First-principles data

According to r2SCAN+rVV10, amorphous C37Si32N31 at 2.604 g/cm³ (remark: a learned potential made the glass) has a Young's modulus of 216.621 GPa, an average coordination number of 3.340, a bond length (mean) of 1.704 Å, a formation energy of -0.261 eV/atom and a pressure (p) of -3.019 GPa.
At the r2SCAN+rVV10 level, non-crystalline Si₃₂C₅₁N₁₇ (2.909 g/cc) (remark: a learned potential made the glass) shows a Young's modulus of 296.082 GPa, an average coordination number of 3.560, a bond length (mean) of 1.741 Å, a formation energy of 0.053 eV/atom and a pressure (p) of 0.406 GPa.
At the r2SCAN+rVV10 level, non-crystalline C₈₁H₁₉ (2.298 g/cc) (remark: a learned potential made the glass) shows a Young's modulus of 298.518 GPa, an average coordination number of 3.346, a bond length (mean) of 1.476 Å, a formation energy of 0.425 eV/atom and a pressure (p) of 3.525 GPa.
At the r2SCAN+rVV10 level, non-crystalline Si₁₀C₈₅H₅ (2.803 g/cc) (remark: a learned potential made the glass) shows a Young's modulus of 405 GPa, an average coordination number of 3.57, a bond length (mean) of 1.603 Å, a formation energy of 0.552 eV/atom and a pressure (p) of 4.6 GPa.
At the DFT-r2SCAN level, monoclinic ZrTiN (C2/m, monoclinic) shows a Young's modulus of 196 GPa, a Poisson ratio of 0.30, a calculated density of 5.89 g/cm3 and a bulk modulus B of 165 GPa.
According to r2SCAN+rVV10, non-crystalline Si₅₁H₄₉ (1.760 g/cc) (remark: a learned potential made the glass) has a Young's modulus of 46.161 GPa, an average coordination number of 3.987, a bond length (mean) of 2.339 Å, a formation energy of 0.153 eV/atom and a pressure (p) of 1.511 GPa.